formula & symmetry & functional & calculated bandgap energy [eV] \\
\hline
Ni(O2)Cl & P-1 & r2SCAN+U+rVV10 & 0.00 \\